Computed values

Compound & Symmetry & Method & Result \\
\hline
ZrAgCsS3 & P2_1/m & r2SCAN+rVV10 & effective mass of electrons along the crystallographic b axis 0.45 m₀; CB effective mass me* at 9° from the a* direction 1.7 m₀; electron effective mass me* at 9° from c 3.9 m₀ \\
GaZnLiF6 & P4_2nm & r2SCAN & electron eff. mass (ab plane) 0.56 m₀; electron effective mass along the c axis 0.53 m₀ \\
C9H14Cl2OTi & P21 & r2SCAN+rVV10 & electron effective mass me* at 13° from a 26 m₀; effective mass of electrons along the crystallographic b axis 28 m₀; conduction-band effective mass at 13° from the normal to the (001) plane 40 m₀ \\
NdO4N & Pcca & r2SCAN+rVV10 & electron effective mass along the c axis 5.9 m₀; a-axis electron effective mass 8.1 m₀ \\
Ag2KPSe3S & Cm & r2SCAN+rVV10 & electron effective mass me* at 12° from a 0.28 m₀; electron mass transverse to that direction 0.19 m₀ \\
CsCuS & Pnma & r2SCAN+rVV10 & effective mass of electrons along the crystallographic b axis 0.17 m₀; a-axis electron effective mass 0.77 m₀; electron effective mass along the c axis 0.88 m₀ \\
HfSnTe3 & Pnma & r2SCAN+rVV10 & effective mass of electrons along the crystallographic b axis 0.16 m₀; a-axis electron effective mass 9.4 m₀; electron effective mass along the c axis 18 m₀ \\
monoclinic GeO2 & - & r2SCAN & electron effective mass me* at 8° from a 0.24 m₀; conduction-band effective mass at 8° from the normal to the (001) plane 0.26 m₀; effective mass of electrons along the crystallographic b axis 0.28 m₀ \\
Sn2FeMgO6 & P1 & r2SCAN+U & effective mass of electrons at an angle of 20° to the crystallographic b axis 0.30 m₀; CB effective mass me* at 17° from the a* direction 0.31 m₀; conduction-band effective mass at 23° from the normal to the (001) plane 0.32 m₀ \\
Na2PaTe3 & C2/m & r2SCAN+rVV10 & conduction-band effective mass at 5° from [101] 7.2 m₀; conduction-band effective mass at 5° from [10−1] 10 m₀; effective mass of electrons along the crystallographic b axis 16 m₀ \\
Rb2ZrTeS2 & Cmcm & r2SCAN+rVV10 & electron effective mass along the c axis 0.31 m₀; a-axis electron effective mass 2.6 m₀; effective mass of electrons along the crystallographic b axis 6.5 m₀ \\
Ba2FeB2O6 & P-1 & r2SCAN+U & electron effective mass along [110] 12 m₀ \\
PuSnBr5 & P21/m & r2SCAN+rVV10 & effective mass of electrons along the crystallographic b axis 4.8 m₀ \\
OsI2F2 & Cmmm & r2SCAN+rVV10 & effective mass of electrons along the crystallographic b axis 1.4 m₀; a-axis electron effective mass 4.5 m₀; electron effective mass along the c axis 21 m₀ \\
gamma-Zn3P2O8 & P2_1/c & r2SCAN & electron effective mass me* at 10° from a 0.42 m₀; effective mass of electrons along the crystallographic b axis 0.45 m₀; conduction-band effective mass at 10° from the normal to the (001) plane 0.49 m₀ \\
CuGaCrO4 & P4122 & r2SCAN+U & electron eff. mass (ab plane) 5.9 m₀; electron effective mass along the c axis 8.0 m₀ \\
Y2BaF8 & P4/mmm & r2SCAN & electron eff. mass (ab plane) 0.80 m₀; electron effective mass along the c axis 0.84 m₀ \\
HfSr2S4 & P2_1/m & r2SCAN+rVV10 & electron effective mass me* at 9° from c 0.47 m₀; effective mass of electrons along the crystallographic b axis 0.79 m₀; CB effective mass me* at 9° from the a* direction 0.98 m₀ \\
K2Mo2O5(C2O4)2·2H2O & P2_1/c & r2SCAN+U+rVV10 & electron effective mass along the c axis 8.8 m₀ \\
Zn3MnF8 & Cm & r2SCAN+U & conduction-band effective mass at 9° from the normal to the (001) plane 0.51 m₀; electron mass transverse to that direction 0.52 m₀ \\
Cs4Rb3NaCl8 & R-3m & r2SCAN+rVV10 & electron eff. mass (ab plane) 0.43 m₀; electron effective mass along the c axis 0.46 m₀ \\
Pd3CaO6 & Cmmm & r2SCAN & a-axis electron effective mass 1.6 m₀; electron effective mass along the c axis 1.8 m₀; effective mass of electrons along the crystallographic b axis 4.7 m₀ \\
HgNaAs & Fddd & r2SCAN+rVV10 & electron effective mass along the c axis 0.32 m₀; effective mass of electrons along the crystallographic b axis 0.34 m₀; a-axis electron effective mass 0.47 m₀ \\
C12H20N4O12P4 & P-1 & r2SCAN+rVV10 & effective mass of electrons along the crystallographic b axis 4.5 m₀; conduction-band effective mass at 18° from [111] 33 m₀ \\